Simulation summary

Formula & Symmetry & Functional & Result \\
\hline
LiMgWF6 & P-31c & r2SCAN+U & distance between the nearest magnesium and fluorine atoms 1.99 angstrom; distance between the nearest tungsten and fluorine atoms 2.08 angstrom; distance between the nearest lithium and fluorine atoms 2.12 angstrom \\
NbSe2 & P63/mmc & r2SCAN+rVV10 & distance between the nearest niobium and selenium atoms 2.60 angstrom \\
Co$_5$PdPt$_6$ & Cmmm, #65 & r2SCAN meta-GGA & nearest-neighbour Co–Co distance 2.60 angstrom; distance between the nearest cobalt and platinum atoms 2.62 angstrom; distance between the nearest palladium and platinum atoms 2.72 angstrom \\
VCrGaN & P-3m1, #164 & r2SCAN meta-GGA & distance between the nearest vanadium and nitrogen atoms 2.01 angstrom; distance between the nearest chromium and nitrogen atoms 2.03 angstrom; distance between the nearest vanadium and gallium atoms 2.68 angstrom \\
Cs$_2$UHfS$_6$ & R-3m, #166 & r2SCAN+rVV10 & distance between the nearest hafnium and sulfur atoms 2.50 angstrom; distance between the nearest uranium and sulfur atoms 2.55 angstrom; distance between the nearest cesium and sulfur atoms 3.61 angstrom \\
BaMg(SeO4)2 & R-3 & r2SCAN meta-GGA & distance between the nearest selenium and oxygen atoms 1.64 angstrom; distance between the nearest magnesium and oxygen atoms 2.09 angstrom; distance between the nearest barium and oxygen atoms 2.94 angstrom \\
Co2ZnGa2 & P4/mbm & r2SCAN meta-GGA & distance between the nearest cobalt and gallium atoms 2.41 angstrom; distance between the nearest cobalt and zinc atoms 2.47 angstrom \\
Sr$_3$Rh$_6$As$_5$ & Pmmn, #59 & r2SCAN meta-GGA & distance between the nearest rhodium and arsenic atoms 2.39 angstrom; distance between the nearest strontium and arsenic atoms 3.04 angstrom \\
CdSbAt & P21/m & r2SCAN+rVV10 & distance between the nearest cadmium and antimony atoms 2.77 angstrom; distance between the nearest cadmium and astatine atoms 2.92 angstrom \\
CaLaPtAg & Amm2, #38 & r2SCAN meta-GGA & distance between the nearest platinum and silver atoms 2.93 angstrom; distance between the nearest lanthanum and platinum atoms 3.03 angstrom; distance between the nearest calcium and silver atoms 3.08 angstrom \\
Ca$_7$Cu$_{17}$O$_{24}$ & Pm, #6 & r2SCAN meta-GGA & distance between the nearest copper and oxygen atoms 1.87 angstrom; distance between the nearest calcium and oxygen atoms 2.21 angstrom \\
Tl$_2$CeU$_2$S$_6$ & C2/m, #12 & r2SCAN+rVV10 & distance between the nearest uranium and sulfur atoms 2.75 angstrom; distance between the nearest cerium and sulfur atoms 2.83 angstrom; distance between the nearest thallium and sulfur atoms 3.21 angstrom \\
Hf$_2$CoP$_2$ & P6$_3$/mmc, #194 & r2SCAN meta-GGA & distance between the nearest cobalt and phosphorus atoms 2.19 angstrom; distance between the nearest hafnium and phosphorus atoms 2.60 angstrom \\
CsRb$_2$Np$_3$S$_8$ & R3m, #160 & r2SCAN+rVV10 & distance between the nearest neptunium and sulfur atoms 2.64 angstrom; distance between the nearest rubidium and sulfur atoms 3.17 angstrom; distance between the nearest cesium and sulfur atoms 3.25 angstrom \\
V2WIr3 & P4/mmm & r2SCAN meta-GGA & distance between the nearest vanadium and iridium atoms 2.66 angstrom; nearest-neighbour W–W distance 2.75 angstrom \\
Ca$_3$CuAu$_6$Ge$_4$ & Imm2, #44 & r2SCAN meta-GGA & distance between the nearest gold and germanium atoms 2.55 angstrom; nearest-neighbour Ge–Ge distance 2.62 angstrom; distance between the nearest copper and gold atoms 2.64 angstrom; distance between the nearest copper and germanium atoms 2.64 angstrom; distance between the nearest calcium and gold atoms 3.03 angstrom \\
CaLa$_2$YBi$_4$ & P2/m, #10 & r2SCAN+rVV10 & distance between the nearest yttrium and bismuth atoms 3.19 angstrom; distance between the nearest calcium and bismuth atoms 3.23 angstrom; distance between the nearest lanthanum and bismuth atoms 3.27 angstrom \\
Zr$_3$C$_2$Sb & P6$_3$/mmc, #194 & r2SCAN meta-GGA & distance between the nearest zirconium and carbon atoms 2.28 angstrom; distance between the nearest zirconium and antimony atoms 3.03 angstrom \\
Cs$_2$OsS$_4$ & P2$_1$/m, #11 & r2SCAN+rVV10 & distance between the nearest osmium and sulfur atoms 2.16 angstrom; distance between the nearest cesium and sulfur atoms 3.43 angstrom \\
LaY$_5$As$_6$ & C2/m, #12 & r2SCAN+rVV10 & distance between the nearest yttrium and arsenic atoms 2.88 angstrom; distance between the nearest lanthanum and arsenic atoms 2.99 angstrom \\
brannerite-type CdV$_2$O$_6$ & C2/m, #12 & r2SCAN meta-GGA & distance between the nearest vanadium and oxygen atoms 1.67 angstrom; distance between the nearest cadmium and oxygen atoms 2.23 angstrom \\
Ho2Mn12P7 & P-6 & r2SCAN meta-GGA & distance between the nearest manganese and phosphorus atoms 2.30 angstrom; distance between the nearest holmium and phosphorus atoms 2.86 angstrom \\
Y$_3$Sc & Imm2, #44 & r2SCAN meta-GGA & distance between the nearest yttrium and scandium atoms 3.49 angstrom; nearest-neighbour Y–Y distance 3.50 angstrom \\
Bi$_2$OSe$_2$ & Cmc2$_1$, #36 & r2SCAN+rVV10 & distance between the nearest bismuth and oxygen atoms 2.19 angstrom; distance between the nearest bismuth and selenium atoms 2.81 angstrom \\